formula & symmetry & functional & remark & magnetic moment per formula unit [μB] \\
\hline
PbTiS2 & R-3m & r²SCAN & - & 0.49 \\
Ba$_3$Th$_2$UN$_6$ & C2/m, no. 12 & r²SCAN & - & 0.00 \\
Ge$_2$Se & Cmcm, no. 63 & optB86b-vdW & - & 0.00 \\
SiC & Cmc2$_1$, no. 36 & r²SCAN & - & 0.00 \\
Ti4CrCN4 & I4mm & GGA-PBEsol & another spin order may be lower & 2.36 \\
Cd$_2$In$_4$Bi$_3$ & R$\bar{3}$m, no. 166 & r²SCAN & - & 0.00 \\
PtFe & R$\bar{3}$m, no. 166 & GGA-PBE & - & 3.17 \\
CaPb$_3$I$_8$ & R$\bar{3}$m, no. 166 & r2SCAN+rVV10 & - & 0.00 \\
C14 TiZn$_2$ & - & r²SCAN & - & 1.39 \\
Ta$_4$W & I4/m, no. 87 & r²SCAN & - & 0.00 \\
Pd$_3$Se$_4$ & R$\bar{3}$m, no. 166 & r2SCAN+rVV10 & - & 0.00 \\
MnWO4 & P2/c & r²SCAN & other calculations of this phase find no net moment & 5.00 \\
ReIrSi$_2$ & P2$_1$, no. 4 & r2SCAN+rVV10 & - & 0.00 \\
NaAu & Fm$\bar{3}$m, no. 225 & GGA-PBE & - & 0.00 \\
Cs$_4$Nb$_{20}$S$_{41}$ & R3m, no. 160 & r2SCAN+rVV10 & the magnetic order is undecided & 0.00 \\
GdCoGe & Pnma, no. 62 & r²SCAN & - & 0.00 \\
Cu$_8$Ti$_3$ & C2/m, no. 12 & DFT-LDA & - & 0.00 \\
Fe2Co3Ga & P4/mmm & GGA-PBE & another spin order may be lower & 9.80 \\
BaTe$_2$ & I4/mcm, no. 140 & r2SCAN+rVV10 & - & 0.00 \\
La5Pt2Bi3Sb2 & P-3m1 & r2SCAN+D4 & - & 0.00 \\
CoCuAl & P3m1 & GGA-PBE & another spin order may be lower & 1.02 \\
calcite-type InBO$_3$ & - & HSE & - & 0.00 \\
Hf$_2$SnF$_{11}$ & Ibam, no. 72 & r²SCAN & - & 0.00 \\
HoAuSeS & P3m1, no. 156 & r2SCAN+rVV10 & 4f moments left out & 0.00 \\
B2 TiOs & Pm$\bar{3}$m, no. 221 & r²SCAN & - & 0.00 \\
LaCoC & P4/mmm, no. 123 & r²SCAN & - & 0.00 \\
CrHf$_3$Te$_8$ & R$\bar{3}$m, no. 166 & r2SCAN+rVV10 & - & 0.00 \\
Ta$_3$MoCo$_2$Cu$_2$ & P4mm, no. 99 & OFR2 & another spin order may be lower & 2.00 \\
Ti2CP & P63/mmc & r²SCAN & - & 0.00 \\
LiRuP & P4/nmm, no. 129 & GGA-PBEsol & - & 0.00 \\
DyTh$_2$ & P$\bar{3}$m1, no. 164 & r2SCAN+D4 & 4f moments left out & 0.00 \\
Au6Mn5 & Immm & r²SCAN & another spin order may be lower & 4.33 \\